First-principles data

- ordered Sn0.1Ge0.9 (space group R3m, no. 160): MACE-MPA-0 (machine-learned potential) unit-cell volume (hexagonal axes) 734.3 Å³, number of atoms in the cell 30, volume per atom 24.48 Å³
- ZrSi3C2Ge2 (space group Cmm2, no. 35): PBE unit-cell volume (16 atoms) 263.9 Å³, volume per atom 16.49 Å³
- D011 NiAl3: PET-OMat-S (machine-learned potential) unit-cell volume (Z = 4) 234.9 Å³
- RhPt2Ag (space group R-3m, no. 166): r2SCAN unit-cell volume (hexagonal axes, Z = 3) 183.7 Å³, volume per atom 15.31 Å³
- Hf5Ge2Sb2 (space group Cmce, no. 64): r2SCAN unit-cell volume (36 atoms) 742.7 Å³
- Sc4Cu2AgAl (space group R-3m, no. 166): r2SCAN unit-cell volume (hexagonal axes) 441.8 Å³, number of formula units Z 3, volume per atom 18.41 Å³
- SnS2 (space group P42/nmc): r2SCAN+D3(BJ) unit-cell volume (6 atoms) 155.3 Å³, volume per atom 25.88 Å³
- high-temperature monoclinic BiPO4: PBE unit-cell volume (Z = 2) 169.9 Å³
- rock-salt SnTe (space group Fm-3m): PBE unit-cell volume 261.4 Å³, number of atoms in the cell 8
- AuAg4Sn (space group C2/m, no. 12): PBEsol unit-cell volume (12 atoms) 212.2 Å³
- Tl2CdGeS4 (space group I-42m, no. 121): SCAN+rVV10 unit-cell volume (Z = 2) 391.7 Å³
- ordered Si0.5Ge0.5SSe (space group Imma, no. 74): HSE06+D3(BJ) unit-cell volume 576.2 Å³, number of atoms in the cell 24